β-cesium lead tribromide was studied in HSEsol, where its volume of the conventional unit cell (Z = 2) equals 391.7 Å³.
zinc-blende ZnS was studied in Stillinger-Weber (force field), where its unit cell volume equals 158.0 Å³ and its number of formula units Z equals 4.
VSnO₄ (Pnc2) was studied in r2SCAN, where its conventional cell volume (12 atoms) equals 130.2 Å³.
Within r2SCAN, AuVO₃ (Cmcm) is found to have a volume of the unit cell of 649.6 Å³ and a number of atoms in the cell of 40.
tetragonal potassium azide was studied in r2SCAN+rVV10, where its volume of the conventional unit cell equals 252.5 Å³ and its number of atoms in the cell equals 16.
CoPdAs (Pnma) was studied in PBE, where its volume of the unit cell (Z = 4) equals 166.2 Å³ and its volume per atom equals 13.85 Å³.
C14H10IN3O2 (P-1) was studied in r2SCAN+rVV10, where its cell volume equals 646.2 Å³ and its number of formula units Z equals 2.
Zn3SSe2 (P3m1) was studied in Stillinger-Weber (force field), where its unit cell volume (6 atoms) equals 131.1 Å³.
Y₂Rh₆BC (Fm-3m) was studied in MACE-MPA-0 (machine-learned potential), where its unit-cell volume (40 atoms) equals 587.4 Å³.
Within rigid-ion Morse (force field), CaAl₂Ge₂O₈ (P-3) is found to have a conventional cell volume (13 atoms) of 173.6 Å³.
Within PBE, ordered Mg₀.₂₅Zn₀.₇₅O (Cm) is found to have a volume of the conventional unit cell (32 atoms) of 393.5 Å³.
Within PET-MAD-S 1.6+D3(BJ) (machine-learned potential), SnCl4 (P2/c) is found to have a volume of the unit cell (Z = 2) of 265.8 Å³.
Within SevenNet-l3i5 (machine-learned potential), IrPtSi₂ (Pmc2₁) is found to have a unit-cell volume (Z = 2) of 120.0 Å³.
RbHgSnTe₃ (Cmcm) was studied in r2SCAN+rVV10, where its conventional cell volume (24 atoms) equals 823.9 Å³ and its volume per atom equals 34.33 Å³.
rock-salt AgF (Fm-3m) was studied in PET-OMAD-S (machine-learned potential), where its volume of the unit cell (Z = 4) equals 116.4 Å³.
ordered IrIn₀.₅Al₀.₅ (P4/mmm) was studied in MS-PBEl, where its volume of the conventional unit cell equals 60.17 Å³, its number of atoms in the cell equals 4 and its volume per atom equals 15.04 Å³.